formula  symmetry  method  result
Sr$_2$BiVO$_6$  Cmc2$_1$  r²SCAN  volume of the conventional unit cell 661.6 Å³; number of formula units Z 4
Co$_2$FeIn  P4/mmm  PBEsol  volume of the conventional unit cell 51.13 Å³; number of atoms in the cell 4
Pb$_3$ZnSe$_4$  P$\bar{4}$3m  GFN1-xTB (tight binding)  volume of the conventional unit cell (8 atoms) 269.6 Å³
CdCoP$_4$O$_{12}$  C2/c  r2SCAN+U  volume of the conventional unit cell 907.2 Å³; number of atoms in the cell 72
NaYIn2Cl6  R3  SevenNet-0 (machine-learned potential)  volume of the conventional unit cell (hexagonal axes) 912.3 Å³; number of atoms in the cell 30; volume per atom 30.41 Å³
Cs$_2$LiVS$_4$  Fddd  MACE-MPA-0 (machine-learned potential)  volume of the conventional unit cell 2111 Å³; number of formula units Z 8
ordered PbS$_{0.5}$Se$_{0.25}$Te$_{0.25}$  Cmmm  PBE  volume of the conventional unit cell (16 atoms) 480.1 Å³
double perovskite Ca$_2$GaTaO$_6$  -  r²SCAN  volume of the conventional unit cell (20 atoms) 229.4 Å³